First-principles data

## TaP in P-6m2, hexagonal
r2SCAN results
resistivity times mean free path, ρλ (along c): 37.19 10⁻¹⁶ Ω m²

## SrZn5 in P6/mmm, on the lattice of SrAg5
r2SCAN results
resistivity times mean free path, ρλ (along c): 11.88 10⁻¹⁶ Ω m²

## alpha-Ti in P6_3/mmc, hexagonal, under 3 GPa
PBEsol results
resistivity times mean free path, ρλ (along c): 9.497 10⁻¹⁶ Ω m²

## hcp Zn in P63/mmc
PBE results
resistivity times mean free path, ρλ (along c): 7.841 10⁻¹⁶ Ω m²

## Pt2Ga3 in P-3m1, trigonal, -0.75% isotropic strain within the (0001) plane
r2SCAN results
resistivity times mean free path, ρλ (along c): 28.47 10⁻¹⁶ Ω m²
energy relative to the unstrained cell: 0.945 meV/atom
mean in-plane stress, positive in tension: -1.242 GPa

## rutile-type RuO2
r2SCAN results
resistivity times mean free path, ρλ (along c): 15.18 10⁻¹⁶ Ω m²

## AlB2-type TiB2 in P6/mmm, hexagonal, under 4.5 GPa
PBEsol results
resistivity times mean free path, ρλ (along c): 27.90 10⁻¹⁶ Ω m²

## Ti2CrCN2 in P3m1, trigonal, using the Ti2HfCN2 cell parameters
PBE results
resistivity times mean free path, ρλ (along c): 28.43 10⁻¹⁶ Ω m²